At the r²SCAN+rVV10 level, BiNSr₂Zn in P2₁/m, no. 11 shows a conduction-band effective mass of 0.76 m0.
At the r2SCAN meta-GGA level, RhSc₃Zn in Cmcm, no. 63 shows a first-neighbor distance r(Sc–Rh) of 2.80 Å and a first-neighbor distance r(Sc–Zn) of 2.81 Å.
At the r²SCAN+rVV10 level, CdMg₄Te₅ in P3m1, no. 156 shows a formation energy per atom of -0.93 eV per atom.
At the r²SCAN+SOC level, the (110) surface plane of InRhRuTi in F4̄3m, no. 216 (slab thickness = 8.8 Å) shows a work function Φ of 4.39 eV.
According to r2SCAN meta-GGA, Y2(SeO3)3 in P63/m has an E_hull of 48 meV per atom, an atomisation energy per atom of 4.95 eV per atom and a mass density of 3.57 g/cm^3.
At the r²SCANh level, Ta3O8 in Pmma shows a mass density of 7.59 g/cm^3 and a formation energy with respect to competing phases of 118 meV per atom.
According to HISS, Co₄MoRhRuTa in Amm2, no. 38 (uniaxially strained by -1.5% along [100]) has a computed electronic band gap of 0.00 eV.
At the r²SCAN+D3(BJ)-ATM level, H₅KNa₂Zn in Immm, no. 71 (biaxially strained by -1.5% in the (001) plane) shows a volume of 12.3 Å³ per atom.